Simulation summary

monoclinic Ag₂PbMnBr₈ (space group P2/m, monoclinic) was studied in r2SCAN+U+rVV10, where its formation energy equals -0.7 eV per atom.
tetragonal CaLa₄Zn (space group P4/mmm, tetragonal) was studied in r²SCAN, where its plasma frequency equals 2.39 eV, its rms Fermi velocity equals 2.69 ×10⁵ m/s, its resistivity times mean free path equals 24.8 ×10⁻¹⁶ Ω m², its lowest plasma frequency equals 1.84 eV, its highest plasma frequency equals 2.62 eV and its resistivity times mean free path along best axis equals 21.4 ×10⁻¹⁶ Ω m².
rhombohedral Ba₃Al₂(HPO₃)₆ (space group R3̄, rhombohedral) was studied in r2SCAN + SOC, where its r2SCAN gap with the coupling equals 6.11 eV.
Within HSE, hexagonal RbNaDy₂O₄ (space group P6₃mc, hexagonal) (remark: 4f levels left out) is found to have a calculated least direct gap of 5.27 eV and a calculated band gap with spin-orbit coupling of 5.23 eV.
The (021) facet of orthorhombic MnSc₂TeO₈ (space group Cmmm, orthorhombic) (top layer a half-occupied layer of O, then a half-occupied layer of TeO₂, a half-occupied layer of O and Sc, from the bulk band edges) was studied in HSE, where its surface ionization energy equals 7.7 eV.
Within r²SCAN, orthorhombic AcPt₂Pb (space group Pmma, orthorhombic) is found to have a states at Fermi level with spin-orbit coupling of 0.36 per eV per atom.
Within r²SCAN, the (101̄0) facet of trigonal BaMg₂FeH₈ (space group P3̄m1, trigonal) (top layer MgH₂, then 2 H) is found to have a filled surface states above valence top of 0.15 eV and a tensile surface stress averaged over directions of 0.8 N/m.
Within r2SCAN+rVV10 and r2SCAN, monoclinic K₂Ba₃Cu₂Sb₂S₁₀ (space group C2/m, monoclinic) is found to have a strongest infrared line of 315 cm-1, a strongest infrared line's intensity of 658 km/mol, a total infrared intensity of 3986 km/mol and a highest polar longitudinal frequency of 409 cm-1.
A Se self-interstitial in monoclinic Cu₂TiSe₃ (space group C2/m, monoclinic) (in the growth regime where the defect forms most readily) was studied in r2SCAN with HSE06 band edges (remark: further charges may be stable), where its formation energy with Fermi level in mid gap equals 2.39 eV.
Within r2SCAN + SOC, n-type conduction in trigonal BaMg₅Sb₄ (space group P3̄m1, trigonal) (remark: The undoped crystal's own electrons and holes change the coefficient by 10 μV/K or more up to 10¹⁸ per cm³ at 600 K and up to 10¹⁹ at 900 K, and the second set's often at heavier doping and lower temperature too. Those values hang on the gap, and on giving electrons and holes the same relaxation time. r2SCAN usually makes a gap too narrow. HSE06 gives these bands a gap of 0.65 eV) is found to have a Seebeck coefficient at 900 K (doping 1e+18 per cm³) of -277 μV/K, a Seebeck coefficient at 900 K (doping 1e+19 per cm³) of -408 μV/K, a Seebeck coefficient at 900 K (doping 1e+20 per cm³) of -236 μV/K and a Seebeck coefficient at 900 K (doping 1e+21 per cm³) of -82 μV/K.
orthorhombic samarium tritelluride (space group Cmcm, orthorhombic) was studied in r2SCAN+rVV10, where its states at the Fermi level per eV per atom of its element (Sm 5d) equals 0.034, its states at the Fermi level per eV per atom of its element (Te 5s) equals 0.016 and its states at the Fermi level per eV per atom of its element (Te 5p) equals 0.23.
1T-tin(IV) selenide was studied in r2SCAN+rVV10, where its formation energy equals -0.4 eV per atom. As measured, it has a formation enthalpy of -124.7 kJ/mol (298 K).
Within BEEF-vdW, the (100) facet of monoclinic IrBiSe (space group P2₁/c, monoclinic) (12.7 Å thick film) is found to have a surface electron affinity of 4.5 eV.
Within PBE0, the Si-F pair (Si_{In}–Fᵢ) in cubic indium(III) oxide (remark: Si_In–F_i(0) is lower with its parts further apart; Si_In–F_i can rearrange into a lower defect; F_i can rearrange into a lower defect) is found to have a binding energy (positive if they attract) (Si_In(+1) + F_i(-1) → Si_In–F_i(0)) of 0.57 eV.
Within r²SCAN, Ru63Ir (space group Fmm2) is found to have a bulk modulus of 341 GPa.
Within r²SCAN, L10 CoNi is found to have a shear modulus of 91 GPa and a Young's modulus of 240 GPa. As measured, CoNi (fcc, Fm-3m) has a shear modulus of 69.6 GPa and a Young's modulus of 183.4 GPa (tensile test).